{"formula": "Ag4AuIn", "sg": "Cmmm", "xc": "r2SCAN", "electronic density of states N(EF) with SO coupling [per eV per atom]": 0.28}
{"formula": "CaPt2Al2", "sg": "I4/mmm", "xc": "r2SCAN", "electronic density of states N(EF) with SO coupling [per eV per atom]": 0.39, "cohesive energy including spin-orbit coupling [eV per atom]": 5.00}
{"formula": "W2Co21B6", "sg": "Fm-3m", "xc": "r2SCAN", "electronic density of states N(EF) with SO coupling [per eV per atom]": 0.75, "cohesive energy including spin-orbit coupling [eV per atom]": 5.29}
{"formula": "La2Rh3IrSb4", "sg": "P-4m2", "xc": "r2SCAN", "electronic density of states N(EF) with SO coupling [per eV per atom]": 0.57}
{"formula": "Au8ZnAl2", "sg": "C2/m", "xc": "r2SCAN", "electronic density of states N(EF) with SO coupling [per eV per atom]": 0.20}
{"formula": "Pd8Sn2Sb", "sg": "C2/m", "xc": "r2SCAN", "electronic density of states N(EF) with SO coupling [per eV per atom]": 0.40}
{"formula": "NdMgPt", "sg": "P-62m", "xc": "r2SCAN", "electronic density of states N(EF) with SO coupling [per eV per atom]": 0.76}
{"formula": "Y3IrI3", "sg": "P2_1/m", "xc": "r2SCAN+rVV10", "electronic density of states N(EF) with SO coupling [per eV per atom]": 0.39}
{"formula": "ScPt7Ge2", "sg": "I4/mmm", "xc": "r2SCAN", "electronic density of states N(EF) with SO coupling [per eV per atom]": 0.26}
{"formula": "Sr4AuBi2Sb2", "sg": "C2/m", "xc": "r2SCAN+rVV10", "electronic density of states N(EF) with SO coupling [per eV per atom]": 0.11}